First-principles data

## Mg$_2$Pb$_3$S$_3$Se$_2$ (R3m, #160)
OFR2 results
unit cell volume (hexagonal axes): 702.6 Å³
number of formula units Z: 3

## ordered K$_2$LiAs$_{0.5}$P$_{0.5}$ (Amm2, #38)
PET-OMAD-S+D3(BJ) (machine-learned potential) results
unit cell volume (16 atoms): 425.0 Å³

## Mg$_{15}$S$_8$Se$_8$Zn (Fmm2, #42)
r2SCANh results
unit cell volume: 3094 Å³
number of formula units Z: 4

## Ba$_3$O$_2$P$_2$Se$_6$ (P$\bar{3}$m1, #164)
HSE06 results
cell volume: 365.9 Å³
number of atoms in the cell: 13
volume per atom: 28.14 Å³

## F$_6$In$_2$RbY (R3, #146)
LDA results
remark: doubtful: it relaxed to a cell whose proportions differ from the given one's by over 8%
volume of the conventional unit cell (hexagonal axes, 30 atoms): 552.4 Å³
volume per atom: 18.41 Å³

## Al$_2$WZn (I$\bar{4}$m2, #119)
LDA results
cell volume V (Z = 2): 112.3 Å³

## Re$_2$TaTe$_8$W (Pm, #6)
r2SCAN+rVV10 results
unit cell volume (Z = 1): 315.8 Å³
volume per atom: 26.31 Å³

## BRh$_3$Zr (Pm$\bar{3}$m, #221)
HSE12s results
cell volume (5 atoms): 67.91 Å³

## LiPtSiY (F$\bar{4}$3m, #216)
PBEsol results
volume of the conventional unit cell: 260.5 Å³
number of atoms in the cell: 16

## AgAu$_4$Ba$_2$MgZn$_4$ (C2/m, #12)
PBEsol results
unit cell volume: 518.1 Å³
number of atoms in the cell: 24

## L12 LaSn$_3$
r2SCAN+rVV10 results
unit cell volume: 108.8 Å³
number of atoms in the cell: 4
volume per atom: 27.20 Å³

## rutile O$_2$Sn (P4$_2$/mnm, #136)
PET-OMAD-S (machine-learned potential) results
cell volume V: 73.08 Å³
number of atoms in the cell: 6
volume per atom: 12.18 Å³